Simulation summary

| compound | space group | case | method | remark | result |
|---|---|---|---|---|---|
| MoZn7 | Fm-3m | (111) surface, ending in 4 Zn over MoZn3 and, on the other side, ending in MoZn3 over 4 Zn | r2SCAN | - | mean surface energy 1.21 J/m²; mean tensile surface stress averaged over directions 2.8 N/m |
| Ga7AlAs2Sb6 | Pm | +2.4% biaxial strain in the (001) plane, other dimensions held | LDA | - | calculated band gap 0.00 eV |
| monoclinic Cu5Al2Te7 | C2, no. 5 | - | r2SCAN+rVV10 | - | mean Bader basin volume (Cu) 16.4 Å³; mean Bader basin volume (Al) 8.8 Å³; mean Bader basin volume (Te) 37.7 Å³ |
| monoclinic Na2Th(PO4)2 | C2/c, no. 15 | - | HSE06 | - | calculated least direct gap 6.90 eV; calculated band gap with spin-orbit coupling 6.91 eV; calculated least direct gap with spin-orbit coupling 6.91 eV |
| monoclinic Ca3Ni2As4 | C2/m, no. 12 | - | r2SCAN | - | absorption of a small sphere in water (400 to 700 nm) 15 μm²/μm³; absorption of a small sphere in water (700 to 1350 nm) 4.6 μm²/μm³ |
| Si0.55Ca0.36Mg0.09O1.55 glass | - | - | r2SCAN+rVV10 | a learned potential made the glass | density 2.75 g/cm³ |
| rhombohedral Zr3O(0001)/orthorhombic Bi2MoO6(120) Schottky contact | - | - | r2SCAN+rVV10 with HSE06 band edges | this method failed a lab check: a barrier's change between two metals on one substrate | electron barrier 0.26 eV; hole barrier 2.79 eV |
| HfZrO4 | Cmmm | at 6 GPa | PBEsol | - | lowest optical phonon at the zone centre (negative if imaginary) 82.08 cm⁻¹; mean lattice thermal conductivity at 300 K 19.39 W/(m K); mean lattice thermal conductivity at 300 K with a single isotope of each element 19.56 W/(m K) |
| rhombohedral AgIn(SeO4)2 | R-3, no. 148 | - | r2SCAN | has imaginary modes; without LO-TO splitting | top optical phonon 952 cm⁻¹ |
| MgNiMn2O6 | R-3 | - | r2SCAN+U | - | bulk modulus 193 GPa |
| GaN | - | nearest-neighbor Fe(Ga)–Be(i) pair | HSE06 | shallow levels aren't counted | highest stable charge 2 e; lowest stable charge 0 e |
| rhombohedral Sc4PtCu2Al | R-3m, no. 166 | (11-20) facet, slab thickness = 9.2 Å | r2SCAN | - | work function 3.62 eV |
| tetragonal Mg2CdZn2S5 | I-4m2, no. 119 | - | r2SCAN | signs depend on the cell's orientation | second-harmonic coefficient (d31) -5.91 pm/V |
| tetragonal SrRuIrSi2 | I-4m2, no. 119 | - | r2SCAN | - | colour CIELAB (L*) 72; colour CIELAB (a*) -1; colour CIELAB (b*) 9; colour CIELAB (C*) 9 |
| rhombohedral KN3 | R-3m, no. 166 | (11-20) facet, slab thickness = 10.3 Å | HSE06 | - | surface electron affinity 0.82 eV |
| monoclinic C10H8CoN14 | C2/c, no. 15 | - | r2SCAN+rVV10 | - | electrons per atom (filled shells, H 1s) 0.5; band centre from the valence band top (filled shells, H 1s) -7.27 eV |
| tetragonal Ag2ZnAl3 | P4/mmm, no. 123 | - | r2SCAN | - | resistivity times mean free path along worst axis 10.6 ×10⁻¹⁶ Ω m² |
| monoclinic CaMg3O12 | C2, no. 5 | - | PBEsol+D3(BJ) | doubtful: it includes the strain energy of another functional's geometry | energy of mixing from CaO3 and MgO3 in the Aea2 structure -2.776 meV/atom |
| LiPdIn2 | Fm-3m | - | r2SCAN | - | highest mode slope 6.8 cm-1/GPa; highest mode Gruneisen parameter 1.71; least Gruneisen parameter of modes from 50 cm-1 1.71; bulk modulus 79 GPa |
| triclinic Mg6SO3Se2 | P1, no. 1 | +2% isotropic strain within the (100) plane | r2SCAN | - | lowest optical phonon at the zone centre (negative if imaginary) 77.67 cm⁻¹; mean electronic relative permittivity 3.976; long-wavelength refractive index (mean over directions) 1.994 |
| orthorhombic AgTeO4 | Pca21, no. 29 | - | r2SCAN | - | Neel temperature 87 K; mean field temperature 145 K; Curie Weiss temperature -111 K; magnon bandwidth 138 meV; slowest magnon speed 11 km/s |
| Ba2SnBiP | P21/m | - | r2SCAN+rVV10 | - | mean Bader charge (Ba) 1.31 e; mean Bader charge (Sn) -0.08 e; mean Bader charge (Bi) -0.99 e; mean Bader charge (P) -1.56 e |
| Nb4MoFe | P4/mmm | - | r2SCAN | - | elastic constant (C11) 312 GPa; elastic constant (C12) 132 GPa; elastic constant (C13) 134 GPa; elastic constant (C33) 281 GPa; elastic constant (C44) 53.8 GPa; elastic constant (C66) 50.3 GPa |
| rhombohedral Mg3SeO6 | R-3, no. 148 | - | r2SCAN | - | energy of formation -2.12 eV per atom |
| MgWN2 | P63/mmc | -1% biaxial strain in the (0001) plane | mBJ | - | mean electron mass 0.68 electron masses |
| orthorhombic La5FeAg2 | Pbam, no. 55 | (010) facet, slab thickness = 18.3 Å | HISS+SOC | - | calculated band gap 0.00 eV |
| tetragonal FeCo2 | P4/mmm, no. 123 | - | r2SCAN | - | magnetisation 2.29 T; spin polarisation at Fermi level -63 % |
| trigonal CaAg2Se2 | P-3m1, no. 164 | (11-20) facet, slab thickness = 4.3 Å | LDA | doubtful: it includes the strain energy of another functional's geometry | surface energy 0.56 J/m² |
| Na2Ti3O7-type Li2Ti3O7 | - | CB electrons | r2SCAN with spin–orbit coupling | - | Seebeck coefficient at 600 K (doping 1e+18 per cm³) -739 μV/K; Seebeck coefficient at 600 K (doping 1e+19 per cm³) -540 μV/K; Seebeck coefficient at 600 K (doping 1e+20 per cm³) -343 μV/K; Seebeck coefficient at 600 K (doping 1e+21 per cm³) -154 μV/K |
| tetragonal Zr4HfC4 | I4/m, no. 87 | - | r2SCAN | - | volume 14.5 Å³ per atom |
| orthorhombic MoRh2Pt | Amm2, no. 38 | - | r2SCAN | - | permittivity at 633 nm (ε1) 6.7; permittivity at 633 nm (ε2) 49 |
| orthorhombic Hf3In5 | Cmmm, no. 65 | - | r2SCAN | - | states at the Fermi level per eV per atom of its element (Hf 5d) 0.79; states at the Fermi level per eV per atom of its element (In 5s) 0.043; states at the Fermi level per eV per atom of its element (In 5p) 0.14 |